Calculated properties

Calculations on Mo3C2 [Pmn2_1] with linear response in r²SCAN yield a λep of 0.67.